[DFT (LDA)] tetragonal Rb2HgF4 in I4/mmm: cell volume V (Z = 2) = 269.3 Å³
[DFT-PBEsol] CuInSiSe4 in C2: cell volume = 341.5 Å³, number of formula units Z = 2
[DFT-PBEsol] MgZn3O4 in Cm: conventional cell volume = 189.2 Å³, number of formula units Z = 2
[DFT-r2SCAN] monoclinic Nb3Mo2C in P21/m: unit cell volume = 1088 Å³, number of atoms in the cell = 72
[DFT-HSE06] triclinic Zn2SiGePAs3 in P1: conventional cell volume = 171.7 Å³, number of atoms in the cell = 8, volume per atom = 21.47 Å³
[DFT-r2SCAN] LaNi5Sn in P63/mmc: unit cell volume (28 atoms) = 413.3 Å³, volume per atom = 14.76 Å³
[DFT-r2SCAN] orthorhombic La3BiO6 in Cmcm: cell volume V = 708.8 Å³, number of formula units Z = 4, volume per atom = 17.72 Å³
[DFT-r2SCAN] CrCoPt6 in P4/mmm: cell volume V = 117.2 Å³, number of formula units Z = 1
[DFT-PBEsol] cubic RuCrCoGa in F-43m: unit cell volume (Z = 4) = 194.8 Å³, volume per atom = 12.17 Å³
[MACE-MPA-0 (machine-learned potential)] tetragonal MgZn4Te5 in I-4m2: unit cell volume = 615.5 Å³, number of formula units Z = 2
[PET-OMAD-S (machine-learned potential)] Hf3TiNb2N6 in C2/m: unit cell volume = 258.5 Å³, number of formula units Z = 2
[rVV10] SnZnSe2 in P63mc: volume of the conventional unit cell (8 atoms) = 230.3 Å³
[CHGNet 0.3.0 (machine-learned potential)] cubic rubidium selenide: unit cell volume = 532.3 Å³, number of atoms in the cell = 12
[DFT-r2SCAN] tetragonal Ba2Zn3GaSn4 in P-4m2: cell volume V (Z = 1) = 259.6 Å³
[DFT-r2SCAN] Mo2Cr3C2 in C2/m: volume of the conventional unit cell = 146.9 Å³, number of formula units Z = 2, volume per atom = 10.49 Å³
[DFT-r2SCAN] cubic TaFeSn in F-43m: volume of the conventional unit cell = 216.7 Å³, number of atoms in the cell = 12
[r2SCAN+rVV10] trigonal Hf2SSe2Te in P3m1: cell volume = 154.9 Å³, number of formula units Z = 1
[DFT-r2SCAN] rhombohedral GaAl3BAs5 in R3m: cell volume (hexagonal axes) = 633.4 Å³, number of formula units Z = 3
[DFT-r2SCAN] tetragonal Nb2OsB2 in P4/mnc: volume of the unit cell = 238.8 Å³, number of atoms in the cell = 20
[BLYP] cubic Y2O3 in Ia-3: conventional cell volume = 1245 Å³, number of formula units Z = 16
[r2SCAN+rVV10] monoclinic ScMg3TiSb4 in C2: volume of the unit cell (Z = 16) = 3776 Å³
[DFT-r2SCAN] monoclinic NaCaLa2Rh4O12 in Pm: volume of the unit cell = 235.4 Å³, number of formula units Z = 1
[DFT (LDA)] full-Heusler TiNi2Sn: cell volume = 213.0 Å³, number of formula units Z = 4
[DFT-r2SCAN] KCa2BiO5 in Immm: volume of the unit cell (18 atoms) = 277.9 Å³, volume per atom = 15.44 Å³
[r2SCAN+rVV10] tetragonal Na7InCl8 in P4/mmm: unit cell volume = 372.0 Å³, number of formula units Z = 1
[BLYP] cubic cadmium selenide in F-43m: volume of the unit cell = 249.5 Å³, number of atoms in the cell = 8
[DFT-PBEsol] tetragonal TiPtNiZn in I-4m2: unit cell volume (8 atoms) = 106.6 Å³, volume per atom = 13.32 Å³
[PET-OMat-S (machine-learned potential)] rhombohedral NbW in R-3m: unit-cell volume (hexagonal axes) = 410.2 Å³, number of formula units Z = 12
[HSE06+D3] monoclinic Ca2InNbO6 in P21/c: unit cell volume (20 atoms) = 242.6 Å³
[PET-OMat-S (machine-learned potential)] rhombohedral Li2SnWS6 in R3: unit cell volume (hexagonal axes) = 665.7 Å³, number of formula units Z = 3
[DFT-PBEsol] wurtzite mercury selenide: volume of the conventional unit cell = 115.5 Å³, number of formula units Z = 2
[r2SCAN+rVV10] cubic Ni2SnO4 in Fd-3m (remark: not the ground state): unit cell volume = 615.0 Å³, number of formula units Z = 8, volume per atom = 10.98 Å³